Calculated properties

At the r²SCAN+rVV10 level, cubic Sr-Hg-Sn compound Sr$_2$HgSn in Fm$\bar{3}$m, no. 225 shows a magnetic moment of 0.00 μB/formula unit.
According to r²SCAN, tetragonal Zr-Ta-Zn compound Zr$_4$TaZn$_3$ in P4/mmm, no. 123 has a magnetic moment of 0.00 μB/formula unit.
According to r²SCAN+rVV10, LaAgTiO4 in P4/nmm has a magnetic moment of 0.00 μB/formula unit.
At the r²SCAN level, monoclinic NaSr$_2$LaTe$_4$ (sodium strontium lanthanum telluride) in P2/m, no. 10 shows a magnetic moment of 0.00 μB/formula unit.
At the r²SCAN level, monoclinic Mg$_5$Tl$_2$In$_{12}$Si$_5$Sb$_4$P$_{20}$ in C2, no. 5 shows a magnetic moment of 0.00 μB/formula unit.
At the r²SCAN+rVV10 level, monoclinic YBiTa$_2$O$_8$ (yttrium bismuth tantalum oxide) in P2, no. 3 shows a magnetic moment of 0.00 μB/formula unit.
At the r²SCAN level, tetragonal NaSr$_3$SiS$_3$ in P$\bar{4}$2m, no. 111 shows a magnetic moment of 0.00 μB/formula unit.
According to r²SCAN, Sc3S4 in Cmmm has a magnetic moment of 0.00 μB/formula unit.